First-principles data

## Sc2CdGe2 [P4/mbm], (201) surface
DFT (r2SCAN) results
surface energy σ: 1.1 J/m^2

## magnesium tantalum oxide Mg2Ta2O7 [No. 227]
SevenNet-l3i5 (machine-learned potential) results
VRH shear modulus G: 82.67 GPa
Hill-averaged Young's modulus: 209.3 GPa
c11: 269.4 GPa
c12: 89.15 GPa
c44: 78.05 GPa
polycrystalline Poisson's ratio ν (Hill average): 0.266

## CuZn2Al [Pmm2]
PET-OMAD-S (machine-learned potential) results
bulk modulus: 96 GPa

## Ac2RhBr [R-3m]
r²SCAN+rVV10 results
Ac-site V_zz: -2.57 ×10²¹ V/m²
asymmetry parameter of the electric field gradient at Ac: 0.00
Rh-site V_zz: -5.08 ×10²¹ V/m²
asymmetry parameter of the electric field gradient at Rh: 0.00
Br-site V_zz: 2.18 ×10²¹ V/m²
asymmetry parameter of the electric field gradient at Br: 0.00

## C5H11Cl2O3V [No. 2]
r²SCAN+rVV10 results
electron effective mass for density of states calculations: 22 m₀
effective density of states in the conduction band at room temperature: 2.5e+21 cm⁻³
energy distance from the lowest conduction band to the next: 0.11 eV
effective mass of a hole (m*_h): 17 m₀
hole density-of-states effective mass: 12 m₀
valence band effective density of states N_v at room temperature: 1e+21 cm⁻³

## La-Mg-Ga compound La3Mg7Ga4 [No. 12]
DFT (r2SCAN) results
bulk modulus: 51 GPa

## calcium yttrium bismuth selenide CaYBiSe4 [No. 10]
r²SCAN+rVV10 shifted to the HSE06 gap results
static index of refraction (electronic only): 2.77
ε_inf: 7.68
refractive index n (λ = 589 nm): 3.05
static electronic birefringence: 0.173
589 nm birefringence: 0.274
direct absorption onset at α = 1 μm⁻¹: 2.77 eV

## barium cerium oxide Ba2Ce2O5 [No. 12]
r²SCAN+U results
ΔH_f: -3.4 eV/atom

## YSnF7 [P21/c], interstitial H, in the growth that favours it most
r²SCAN with HSE06 band edges results
defect formation enthalpy with the Fermi energy at midgap: 0.44 eV

## C7H14Cl2N6OS2 [No. 2]
r²SCAN+rVV10 results
electron effective mass for density of states calculations: 10 m₀
effective density of states in the conduction band at room temperature: 7.9e+20 cm⁻³
energy distance from the lowest conduction band to the next: 0.04 eV
effective mass of a hole (m*_h): 2.6 m₀
hole density-of-states effective mass: 4.9 m₀
valence band effective density of states N_v at room temperature: 2.7e+20 cm⁻³

## Fe-Ni compound Fe2Ni7 [No. 162]
DFT (r2SCAN) results
bulk modulus: 207 GPa

## hafnium niobium germanide HfNb2Ge [No. 63]
DFT (r2SCAN) results
average QTAIM charge of Hf: 1.36 e
average QTAIM charge of Nb: 0.19 e
average QTAIM charge of Ge: -1.74 e

## K2Al2O3F2 [No. 12]
DFT (r2SCAN) results
elastic stiffness constant C46: 0.3 GPa

## Y2Cu(SO4)2(TeO3)2 [P-1]
DFT (r2SCAN) results
modulus of rigidity: 35.6 GPa
modulus of elasticity in tension: 88.9 GPa
Poisson's coefficient ν: 0.25
density: 4.65 g/cm³
K: 57.3 GPa
universal anisotropic index: 0.69

## BaAsO3 [No. 1]
DFT (r2SCAN) results
remark: signs depend on the cell's orientation
piezoelectric matrix element e21 (stress-charge form): -0.33 C m⁻²
piezoelectric matrix element e22 (stress-charge form): -0.26 C m⁻²
piezoelectric matrix element e23 (stress-charge form): -0.29 C m⁻²
piezoelectric matrix element e24 (stress-charge form): 0.06 C m⁻²
piezoelectric matrix element e25 (stress-charge form): 0.08 C m⁻²
piezoelectric matrix element e26 (stress-charge form): 0.08 C m⁻²

## ScNb2MoC3H [No. 160]
DFT (PBEsol) results
ΔH_f: -0.5 eV/atom

## TlLa15In15IrO48 [No. 1]
r²SCANh results
computed band gap E_g: 1.6 eV

## TiSn4S2Se8 [P3m1], neutral S-on-Se antisite (site 2 of 8), 60-atom cell, from the pure elements
SevenNet-0+D3(BJ) (machine-learned potential) results
defect formation enthalpy ΔH_f: -0.2 eV

## praseodymium nickel phosphide Pr2Ni7P4 [No. 31], (130) face, without spin polarization
DFT (r2SCAN) results
work function: 4.0 eV

## Nb-V-Co compound Nb2VCo3 [No. 194]
DFT (r2SCAN) results
PDOS(E_F) of niobium 4d orbitals per eV per atom of Nb: 1.00
PDOS(E_F) of vanadium 3d orbitals per eV per atom of V: 0.74
PDOS(E_F) of cobalt 3d orbitals per eV per atom of Co: 0.79

## Al2SiTe [P-3m1]
hybrid DFT (HSE06) results
computed band gap E_g: 0.5 eV

## Be4S5 [C2/c]
DFT (r2SCAN) results
ΔH_f: -1.0 eV/atom

## Ni-Cu-Zn compound Ni2Cu5Zn5 [No. 12]
DFT (r2SCAN) results
Ni-site V_zz: 1.60 ×10²¹ V/m²
asymmetry parameter of the electric field gradient at Ni: 0.42
Ni quadrupolar coupling constant C_Q (absolute value): 6.29 MHz
highest NQR transition frequency for Ni: 3.23 MHz

## Mg-Ag-Ga compound Mg2Ag12Ga7 [No. 147]
DFT (r2SCAN) results
plasma frequency ω_p: 5.73 eV
root-mean-square Fermi velocity: 8.47 ×10⁵ m/s
ρ_0λ product: 13.7 ×10⁻¹⁶ Ω m²
lowest Drude plasma frequency: 5.61 eV
maximum plasma energy ħω_p: 5.96 eV
ρλ product along the best axis: 11.5 ×10⁻¹⁶ Ω m²